RbKBa2P2 [P-4m2]; MS-B86bl; atomic volume: 39.4 Å³ per atom